At the r²SCAN+U+rVV10 level, CoCrTeO6 (P21212) shows a layer exfoliation energy of 30.2 meV Å⁻² and an exfoliation energy excluding the vdW contribution of 11.82 meV Å⁻². According to r²SCAN+rVV10, Nb3SeI7 (P3m1) has a convex hull distance ΔE_hull of 0.0 meV atom⁻¹, an E_coh per atom of 3.76 eV per atom, a crystal density of 6.03 g/cm³ and a spin-orbit-corrected formation energy per atom of -0.728 eV per atom.